r²SCAN gives Mn19Ge12 (C2) a magnetisation μ_0M of 1.26 T and a spin polarisation at the Fermi level of -4 %.
r²SCAN+rVV10 gives PaHIBr (R3m) a magnetisation μ_0M of 0.23 T and a spin polarisation at the Fermi level of 100 %.
r²SCAN+U gives Cs2V3MoF12 (R-3m) a magnetisation μ_0M of 0.43 T and a spin polarisation at the Fermi level of 100 %.
r²SCAN+rVV10 predicts that Tl2PaU2Se6 (C2/m) has a magnetisation μ_0M of 0.23 T.
r²SCAN+rVV10 gives Li2UTe3 (C2/m) a magnetisation μ_0M of 0.14 T and a spin polarisation at the Fermi level of 100 %.
r²SCAN gives Y2Sc2Ge2N (I4/mmm) a magnetisation μ_0M of 0.070 T and a spin polarisation at the Fermi level of 64 %.
r²SCAN+rVV10 gives Cs2PuBr4F2 (C2/m) a magnetisation μ_0M of 0.16 T.
r²SCAN predicts that V3PtBe8 (P3m1) has a magnetisation μ_0M of 0.11 T and a spin polarisation at the Fermi level of 64 %.